Computed values

Compound  Space group  Method  Formation energy [eV per atom]
tetragonal Nb2RuH2 (niobium ruthenium hydride)  I4/mmm  r2SCAN  -0.2
Tl4Ca2O3  P-3m1  r2SCAN  -1.6